1. MoSiC2 (P63mc): PET-OMat-S (machine-learned potential) cell volume V (8 atoms) 93.23 Å³
2. Sc2Ga3N5 (Imm2): DFT-PBEsol cell volume V 249.1 Å³, number of formula units Z 2
3. Ba2BiInS5 (Cmc21): HSEsol cell volume V (36 atoms) 956.9 Å³
4. Ga7 P6 Sb1 (R3m, no. 160): DFT-PBEsol cell volume V (hexagonal axes, Z = 3) 889.4 Å³